Computed values

- AlMg2CuSe4 (space group #82): r2SCAN cell volume 380.6 Å³, number of formula units Z 2, volume per atom 23.79 Å³
- beryllium oxide (space group #186): r2SCAN cell volume (Z = 4) 54.72 Å³
- Np4As3P (space group #229): MACE-MPA-0 (machine-learned potential) cell volume 333.9 Å³, number of formula units Z 2
- Au12Re3WTa8 (space group #99): r2SCAN cell volume 413.8 Å³, number of formula units Z 1, volume per atom 17.24 Å³
- WMoSTe3 (space group Imm2): rev-vdW-DF2 cell volume 566.9 Å³, number of formula units Z 4, volume per atom 23.62 Å³
- Pb2HfTiO6 (space group P4/mmm): PBEsol cell volume 129.3 Å³, number of atoms in the cell 10, volume per atom 12.93 Å³
- BaGeAs2O8 (space group C2/m): vdW-DF-cx cell volume (Z = 2) 335.3 Å³
- ZrSnNa2SeS3 (space group #6): AM05 cell volume (Z = 1) 179.4 Å³
- BiCa6SbN2 (space group #225): PBEsol cell volume (Z = 4) 897.7 Å³
- diamond-cubic germanium (space group #227): PBEsol cell volume 182.5 Å³, number of atoms in the cell 8
- Cd2BN2Cl (space group #15): HSE06 cell volume 430.0 Å³, number of atoms in the cell 24, volume per atom 17.92 Å³
- kawazulite (Te2Bi2Se): rev-vdW-DF2 cell volume (hexagonal axes) 491.6 Å³, number of atoms in the cell 15, volume per atom 32.77 Å³
- In4TeSeS2 (space group Cm): PET-OMat-S+D3(BJ) (machine-learned potential) cell volume 475.6 Å³, number of formula units Z 2
- C8H7NSe2 (space group P21): rVV10 cell volume (36 atoms) 424.0 Å³
- GaCuTeS (space group #9): r²SCANh cell volume 361.1 Å³, number of atoms in the cell 16
- In4SiO4 (space group #88): r2SCAN cell volume (36 atoms) 672.1 Å³
- SnHgAs2 (space group #122): HISS+SOC cell volume 442.5 Å³, number of atoms in the cell 16, volume per atom 27.65 Å³
- GeSi2N4 (space group #6): MACE-MPA-0+D3(BJ) (machine-learned potential) cell volume (14 atoms) 154.8 Å³
- half-Heusler SnAuSc: PBEsol cell volume (12 atoms) 265.9 Å³
- NdIrIn2 (space group Cmcm): r²SCAN+rVV10 cell volume (Z = 4) 359.0 Å³, volume per atom 22.44 Å³
- güggenite (Cu2MgO3): r2SCAN cell volume (Z = 2) 119.0 Å³
- Ga3InN3Sb (space group #6): r2SCAN cell volume 139.8 Å³, number of atoms in the cell 8
- Ni6Ca2P5 (space group #139): PBEsol cell volume 345.2 Å³, number of formula units Z 2
- NiCo2Mo (space group #123): MS1 cell volume (Z = 1) 45.08 Å³